At the r2SCAN level, tetragonal Hf1 Li2 Ni1 O4 (I-4m2) shows a calculated smallest valence-to-conduction band separation at the same k-point of 3.00 eV.
According to r2SCAN+U, orthorhombic Fe1 Ge1 H1 O4 (Pmn2_1) has a calculated smallest valence-to-conduction band separation at the same k-point of 2.02 eV.
According to HSE06, Li2CeBr4Cl2 (C2/m) has a calculated smallest valence-to-conduction band separation at the same k-point of 2.24 eV.
According to HSE06, monoclinic I1 Mo1 S1 (P2_1/m) has a calculated smallest valence-to-conduction band separation at the same k-point of 1.50 eV.
At the HSE06 level, rhombohedral Cl2 K1 (R-3m) shows a calculated smallest valence-to-conduction band separation at the same k-point of 4.05 eV.
At the r2SCAN level, SnGeO3 (R-3) shows a calculated smallest valence-to-conduction band separation at the same k-point of 3.47 eV.
According to HSE06, orthorhombic Ca5 H1 Sb3 (Pnma) has a calculated smallest valence-to-conduction band separation at the same k-point of 1.80 eV, a density of 3.78 g/cm3 and an energy above the convex hull of competing phases of -64 meV per atom.
According to HSE06, orthorhombic Rb2 Te1 (Pbcm) has a calculated smallest valence-to-conduction band separation at the same k-point of 2.47 eV and a calculated E_g^SOC of 2.24 eV. In experiments on Rb2 Te1 (phase not stated), the band gap is 3.3 eV.
At the HSE06 level, monoclinic Cd1 K4 Pb2 Zn1 (C2/m) shows a calculated smallest valence-to-conduction band separation at the same k-point of 0.60 eV.
According to PBEsol, monoclinic O6 Pd1 Sr2 Ti1 (C2/m) has a calculated smallest valence-to-conduction band separation at the same k-point of 0.81 eV.
According to r2SCAN+rVV10, orthorhombic As1 Be4 Ga1 Te4 (Imm2) has a calculated smallest valence-to-conduction band separation at the same k-point of 2.27 eV.
At the HSE06 level, monoclinic Cl2 Hg3 O2 (P2_1/c) shows a calculated smallest valence-to-conduction band separation at the same k-point of 1.33 eV.
At the HSE06 level, SrSn2Cl6 (P212121) shows a calculated smallest valence-to-conduction band separation at the same k-point of 4.36 eV.
At the HSE06 level, CaGa2N2 (P63/mmc) shows a calculated smallest valence-to-conduction band separation at the same k-point of 2.42 eV.
At the HSE06 level, trigonal Ba1 Bi2 Ca2 (P-3m1) shows a calculated smallest valence-to-conduction band separation at the same k-point of 1.73 eV.
At the HSE06 level, KNaO2 (P63/mmc) shows a calculated smallest valence-to-conduction band separation at the same k-point of 3.57 eV and a density of 2.52 g/cm3.